Simulation summary

Within r²SCAN + SOC, cubic tin disulfide [Fd-3m] is found to have a S (undoped, τ ∝ 1/DOS, 900 K) of -845 μV/K.
orthorhombic SnGeS₂ [Pmc2₁] was studied in r²SCAN + SOC (remark: The undoped crystal's own electrons and holes change the coefficient by 10 μV/K or more up to 10¹⁸ per cm³ at 900 K, and the second set's often at heavier doping and lower temperature too. Those values hang on the gap, and on giving electrons and holes the same relaxation time. r2SCAN usually makes a gap too narrow. HSE06 gives these bands a gap of 1.28 eV), where its S (undoped, τ ∝ 1/DOS, 900 K) equals -158 μV/K.
Within r²SCAN + SOC, rhombohedral SnPbTe₂ [R-3m] (remark: The undoped crystal's own electrons and holes change the coefficient by 10 μV/K or more up to 10¹⁸ per cm³ at 300 K, up to 10¹⁹ at 600 K and up to 10²⁰ at 900 K, and the second set's often at heavier doping and lower temperature too. Those values hang on the gap, and on giving electrons and holes the same relaxation time. r2SCAN usually makes a gap too narrow. HSE06 gives these bands a gap of 0.06 eV) is found to have a S (undoped, τ ∝ 1/DOS, 300 K) of 10 μV/K, a S (undoped, τ ∝ 1/DOS, 600 K) of -2 μV/K and a S (undoped, τ ∝ 1/DOS, 900 K) of -6 μV/K.
Within HSE06 + SOC, RhSiTe [P21/c] is found to have a S (undoped, τ ∝ 1/DOS, 600 K) of -430 μV/K and a S (undoped, τ ∝ 1/DOS, 900 K) of -182 μV/K.
Within r²SCAN + SOC, stannite-type ZnCu₂SiTe₄ (remark: The undoped crystal's own electrons and holes change the coefficient by 10 μV/K or more up to 10¹⁹ per cm³ at 600 K and up to 10¹⁹ at 900 K, and the second set's often at heavier doping and lower temperature too. Those values, of which some even have their sign reversed, hang on the gap, and on giving electrons and holes the same relaxation time. r2SCAN usually makes a gap too narrow. HSE06 gives these bands a gap of 0.84 eV) is found to have a S (undoped, τ ∝ 1/DOS, 300 K) of -256 μV/K, a S (undoped, τ ∝ 1/DOS, 600 K) of -210 μV/K and a S (undoped, τ ∝ 1/DOS, 900 K) of -160 μV/K.
Within HSE06 + SOC, monoclinic InZnAgSe₃ [Cm] is found to have a S (undoped, τ ∝ 1/DOS, 600 K) of -752 μV/K and a S (undoped, τ ∝ 1/DOS, 900 K) of -494 μV/K.
Within HSE06 + SOC, tetragonal HgCuAgSiSe₄ [I-4] is found to have a S (undoped, τ ∝ 1/DOS, 600 K) of -662 μV/K and a S (undoped, τ ∝ 1/DOS, 900 K) of -424 μV/K.
Within HSE06 + SOC, SrInAlTe4 [P4/nbm] is found to have a S (undoped, τ ∝ 1/DOS, 900 K) of -709 μV/K.